La₁₂Al₅Sn [Immm] / r2SCAN / volume: 32.9 A^3/atom
SrLaAlGeO₆(310) surface [P4/nmm] / r2SCAN (remark: perhaps lowered by a distortion) / surface formation energy: 1.41 J/m2
LaYGa [Pnma] / r2SCAN / La 5d PDOS per atom integrated over occupied states: 2.1 / lanthanum 5d band centre (filled states only, Fermi level at zero): -1.36 eV / La 4f PDOS per atom integrated over occupied states: 0.1 / lanthanum 4f band centre (filled states only, Fermi level at zero): -0.98 eV / Y 4d PDOS per atom integrated over occupied states: 1.9 / yttrium 4d band centre (filled states only, Fermi level at zero): -1.52 eV
LaGeBi [Cmcm] / PBEsol / electrical resistivity due to phonon scattering at 300 K along the least resistive direction, with spin-orbit interaction: 20.46 micro-ohm cm / resistivity anisotropy ρ_max/ρ_min with SOC: 5.06 / Ziman resistivity ρe-ph at T = 77 K with spin-orbit coupling (SOC): 5.78 micro-ohm cm / temperature coefficient of the phonon-limited resistivity at 300 K with spin-orbit coupling: 0.346 % per K / Drude momentum relaxation time at T = 300 K including spin–orbit interaction: 12.5 fs / unscreened plasma energy ħω_p (PBEsol, spin-orbit interaction included): 3.67 eV
Ba₃Cr₂O₇ [P-1] / r²SCAN+U / elastic stiffness C45: 0.1 GPa / elastic stiffness C46: -0.5 GPa / elastic stiffness C56: 1.6 GPa
Pd₃Pt [I4/mmm] / r2SCAN / interband part of Im ε(ω) at a photon energy of 3 eV: 11 / interband part of Im ε(ω) at a photon energy of 5 eV: 4.4
La₂C₂Te [C2/c] / r2SCAN / abs. cross section per particle volume (small sphere in water, 400–700 nm): 19 μm²/μm³ / abs. cross section per particle volume (small sphere in water, 700–1350 nm): 9.4 μm²/μm³
NiTi₂O₂(PO₄)₂ [P2₁/c] / r²SCAN+U / Ni 3d PDOS per atom integrated over occupied states: 8.2 / occupied Ni 3d band center relative to the valence band maximum: -2.22 eV / Ti 3d PDOS per atom integrated over occupied states: 1.9 / occupied Ti 3d band center relative to the valence band maximum: -3.32 eV / P 3p PDOS per atom integrated over occupied states: 1.0 / occupied P 3p band center relative to the valence band maximum: -5.56 eV
NbFeP [Pnma] / r2SCAN / elastic stiffness C44: 171 GPa / elastic stiffness C55: 158 GPa / elastic stiffness C66: 164 GPa
Th2C3 [I-43d] / r2SCAN / shear modulus μ: 87 GPa / Young modulus: 218 GPa
SrPdCd₂ [Cmcm] / r2SCAN / interband part of Im ε(ω) at a photon energy of 0.5 eV: 46 / interband part of Im ε(ω) at a photon energy of 0.75 eV: 40 / interband part of Im ε(ω) at a photon energy of 1 eV: 39 / interband part of Im ε(ω) at a photon energy of 1.25 eV: 32 / interband part of Im ε(ω) at a photon energy of 1.5 eV: 20 / interband part of Im ε(ω) at a photon energy of 2 eV: 11
MnBPb [P2₁/m] / r2SCAN / electronic DOS in a window of about ±0.2 eV centered on the Fermi energy: 0.397 states/eV per atom / spin polarization ratio near the Fermi energy: -4.69 % / maximum site-projected spin moment: 3.700 μB
Rb2Pt3US6 [Fmmm] / r2SCAN / effective density of states in the valence band at 300 K: 1.2e+20 cm⁻³ / ΔE to next VB (same spin): 0.06 eV / E_VBM − E_VBM(opposite spin): 0.68 eV
Ag₂HgGeTe₄ [I-4], 300 K / r²SCAN+rVV10 / upper cut-off frequency enclosing 50% of the integrated spectral thermal conductivity κ(ω) for 100 nm grains: 31 cm⁻¹ / upper cut-off frequency enclosing 90% of the integrated spectral thermal conductivity κ(ω) for 100 nm grains: 81 cm⁻¹
Ta₂Se₃ [P2₁/m], biaxially strained by -3% in the (010) plane, cell otherwise fixed / PBEsol / lowest q = 0 optical phonon frequency ν_opt (minus sign if imaginary): 85.37 cm⁻¹
Ba₃LaNb₂O₉ [P-3m1] / r2SCAN / site-averaged Nb spin moment (incl. induced contributions): 0.12 μB